Simulation summary

NbCo2Pt (space group I4/mmm) by r²SCAN → maximum local magnetic moment 1.85 Bohr magnetons, saturation magnetisation μ_0M_s 0.00 T, absolute value of the spin polarization at EF 0.00 %, energy by which FM order is favored over the best competing order -87 meV per magnetic atom